Simulation summary

DFT-r2SCAN run on tetragonal LaRhPO (space group P4/nmm) finished: μ0M = 0.060 T, P(EF) = 32 %
DFT-r2SCAN run on orthorhombic Sr₃Cu₂Al₂ (space group Pbcm) finished: μ0M = 0.017 T, P(EF) = 8 %